Simulation summary

Formula  Symmetry  System  Functional  Maximum distance from Zn to its first-shell neighbors [Å]  Mean transverse strain ε<sub>trans</sub> [%]
CaCdZn<sub>2</sub>S<sub>4</sub>  Amm2  ε_[100] = -1.5%, uniaxial  r²SCAN  2.408  0.443